{"formula": "α-BiB3O6", "xc": "DFT (r2SCAN)", "remark": "signs depend on the cell's orientation", "piezoelectric constant d34 [pC/N]": -44.0, "piezoelectric constant d36 [pC/N]": -9.3}
{"formula": "tetragonal K2PbP4O12", "sg": "No. 82", "xc": "DFT (r2SCAN)", "remark": "signs depend on the cell's orientation", "piezoelectric constant d14 [pC/N]": 6.4, "piezoelectric constant d15 [pC/N]": 10.9, "piezoelectric constant d31 [pC/N]": 7.4, "piezoelectric constant d36 [pC/N]": 34.3}
{"formula": "hexagonal CaZnOS", "sg": "No. 186", "xc": "DFT (r2SCAN)", "remark": "signs depend on the cell's orientation", "piezoelectric constant d15 [pC/N]": 14.9, "piezoelectric constant d31 [pC/N]": 5.8, "piezoelectric constant d33 [pC/N]": -9.0}
{"formula": "monoclinic BaSrMgSi2O7", "sg": "No. 4", "xc": "DFT (r2SCAN)", "remark": "signs depend on the cell's orientation", "piezoelectric constant d34 [pC/N]": -0.4, "piezoelectric constant d36 [pC/N]": 1.7}
{"formula": "monoclinic Cu2Al2TeS3", "sg": "No. 5", "xc": "DFT (r2SCAN)", "remark": "signs depend on the cell's orientation", "piezoelectric constant d34 [pC/N]": -2.2, "piezoelectric constant d36 [pC/N]": -0.7}